DFT results

Compound & Symmetry & System & Method & Remark & Result \\
\hline
Ca$_4$MgN$_6$Si$_2$ & Fddd & Si-on-Mg antisite (Si$_{Mg}$) & r2SCAN with HSE06 band edges & further charges may be stable & (2+/0) transition level above the valence band 2.39 eV; (2+/0) transition level below the conduction band 1.26 eV; acceptor ionization energy (0/−) 2.95 eV; (0/−) acceptor level below the conduction band 0.69 eV; (−/2−) double acceptor level above the valence band 3.31 eV; (−/2−) double acceptor level below the conduction band 0.33 eV \\
CLaSi$_2$V$_2$ & P4/mmm & - & DFT (r2SCAN) & - & compression modulus 154 GPa \\
CdHg$_3$Te$_4$ & P$\bar{4}$3m & - & HSE06+D3 & - & magnetization M 0.00 μB per atom \\
Mg$_3$MoN$_4$ & Pmn2$_1$ & - & r2SCAN with HSE06 band edges & only lower bounds & p-type doping limit above the VBM 1.15 eV; n-type pinning energy below the conduction band minimum -0.02 eV \\
AgSSb & Pnma & - & DFT (r2SCAN) & doubtful & average electron effective mass 0.08 m_e \\
diamond(001)–Nb$_3$Sb interface & - & - & r2SCAN with HSE06 band edges & this method failed its lab check & n-type Schottky barrier 3.81 eV; p-type Schottky barrier 1.49 eV \\
AuClIRb & R3m & - & DFT (r2SCAN) & - & average electron effective mass 0.61 m_e \\
YCuSe2 & P21/c & - & DFT (r2SCAN) & - & electron effective mass for density of states calculations 0.41 m_e; conduction band effective density of states N$_c$ at 300 K 6.5e+18 cm^-3; CB1–CB2 separation 0.96 eV; effective mass of holes 0.61 m_e; valence-band density-of-states effective mass 0.85 m_e; N$_V$ (300 K) 2e+19 cm^-3 \\
CoFe$_5$Rh$_2$ & P4$_2$/mmc & - & DFT (PBEsol) & - & magnetization M 2.22 μB per atom \\
BaNi$_2$Sn$_2$ & C2/m & - & DFT (r2SCAN) & - & ε′(633 nm) -3.6; optical dielectric constant (imaginary part, 633 nm) 10 \\
ScTa$_5$ & P$\bar{6}$2m & - & M06-SX & - & DOS within ~0.2 eV of E$_F$ 0.516 states/eV per atom \\
AlO$_6$TeY & P$\bar{3}$1c & - & DFT (r2SCAN) & - & avg. on-site spring constant k of Y 189 N/m; avg. on-site spring constant k of Al 321 N/m; avg. on-site spring constant k of Te 814 N/m; avg. on-site spring constant k of O 254 N/m \\
BrH$_2$Y & P$\bar{3}$m1 & - & r2SCAN+rVV10 & - & Y 4d PDOS per atom integrated over occupied states 1.9; Y 4d-band center vs. VBM (occupied states) -3.80 eV; H 1s PDOS per atom integrated over occupied states 1.2; H 1s-band center vs. VBM (occupied states) -3.96 eV; Br 4p PDOS per atom integrated over occupied states 5.3; Br 4p-band center vs. VBM (occupied states) -3.53 eV \\
Ni6As & P4/mmm & - & DFT (r2SCAN) & - & V/N 11.7 Å³/atom \\
AuPtZn$_4$ & C2/m & - & DFT (r2SCAN) & - & σ$_{abs}$/V for a small spherical nanoparticle in water at λ = 400–700 nm 18 μm²/μm³; σ$_{abs}$/V for a small spherical nanoparticle in water at λ = 700–1350 nm 3.0 μm²/μm³ \\
K2PbSTe & P21/m & - & DFT (PBEsol) & - & low-frequency dielectric constant 10.1 \\
NbPd$_2$Te$_3$ & P2$_1$/m & - & r2SCAN+rVV10 & - & shear modulus 19.6 GPa; E-modulus 50.1 GPa; Poisson's ratio (μ) 0.28; mass per unit volume 7.75 g/cm³; bulk modulus under hydrostatic loading 32.9 GPa; A^U 2.3 \\
Ti5N4 & P-1 & - & DFT (r2SCAN) & - & enthalpy of formation -1.82 eV atom⁻¹ \\
Bi$_6$CaLa & P4/mmm & - & r2SCAN+rVV10 & - & magnitude of C$_Q$(La) 1.43 MHz; highest nuclear quadrupole resonance frequency of lanthanum 0.306 MHz \\
BaMnSe$_3$Sr(100) slab & Pnma & Ba termination above Se, from the bulk band edges & hybrid DFT (HSE06) & - & CBM depth below vacuum 2.10 eV \\
BN$_4$Sc$_3$ & Imm2 & - & revTPSS & - & hole eff. mass (directional harmonic avg.) 0.716 m_e \\
HfTi2Au & P4/mmm & on the lattice of HfZr2Au & HISS & - & DOS within ~0.2 eV of E$_F$ 0.450 states/eV per atom; mean Fermi velocity ⟨v$_F$⟩ 3.115 10⁵ m/s \\
Ruddlesden-Popper Al$_2$La$_2$O$_7$Sr & - & La-on-Sr antisite (La$_{Sr}$) & hybrid DFT (HSE06) & further charges may be stable & (+/0) donor level above the valence band 4.35 eV; donor ionization energy (+/0) 0.02 eV \\
Sb2S3 & P21/c & at 600 K & r2SCAN+rVV10 & - & 100 × F$_{cubic}$/F$_{harmonic}$ at classical thermal displacements 25; Γ$_{4ph}$ as a percentage of Γ$_{total}$ for heat-carrying phonons 17; percentage of lattice thermal conductivity from wave-like tunnelling 17 \\
C$_2$Ca$_2$Ni & C2/c & - & DFT (r2SCAN) & - & Fermi-level DOS projected onto Ca 3d orbitals (per eV per Ca atom) 0.56; Fermi-level DOS projected onto Ni 3d orbitals (per eV per Ni atom) 0.27; Fermi-level DOS projected onto C 2p orbitals (per eV per C atom) 0.22 \\
cubic quadruple perovskite Mn$_7$O$_{12}$Sr & - & - & DFT-LDA & - & DOS within ~0.4 eV of E$_F$ 0.381 states/eV per atom; DOS spin polarization near E$_F$ -4.26 %; highest spin moment of any atom 3.773 μB \\
orthorhombic RbAuUSeS$_{2}$ & No. 63 & - & r2SCAN+rVV10 & - & energy above the ground-state hull 12 meV/atom; atomisation energy per atom 4.56 eV atom⁻¹; mass per unit volume 6.84 g/cm³ \\
MgPdSm(0001) slab & P$\bar{6}$2m & Sm$_3$Pd termination above Mg$_3$Pd$_2$ & DFT (r2SCAN) & - & work function φ 3.05 eV \\
Cl$_4$HgLi$_2$ & P$\bar{4}$2m & - & r2SCAN+rVV10 shifted to the HSE06 gap & - & direct absorption edge (α = 1 μm⁻¹) 4.13 eV; calculated blueshift of the absorption onset from the bandgap 0.02 eV; direct absorption edge (α = 10 μm⁻¹) 4.65 eV; optical absorption coefficient for vertical transitions at a wavelength of 589 nm 0.00 per μm; photovoltaic efficiency limit of a 0.5 μm film from direct optical transitions 0.0 % \\
Hf$_2$N$_2$S & P$\bar{3}$m1 & Hf self-interstitial (Hf$_{i}$) & hybrid DFT (HSE06) & further charges may be stable & (4+/3+) transition level above the valence band 0.51 eV; (4+/3+) transition level below the conduction band 1.26 eV; (3+/2+) triple donor level above the valence band 0.61 eV; (3+/2+) triple donor level below the conduction band 1.15 eV; (2+/0) transition level above the valence band 1.39 eV; (2+/0) transition level below the conduction band 0.38 eV \\
MoSe$_3$TeZr & P3m1 & at 4 GPa & r2SCAN+rVV10 & - & DOS within ~0.2 eV of E$_F$ 0.398 states/eV per atom \\
Ba2Pd2As & C2/m & - & r2SCAN+rVV10 & - & L* 70; a* coordinate in CIELAB color space -2; CIELAB b* (+ yellow, − blue) 1; C* value in CIELAB color space 2 \\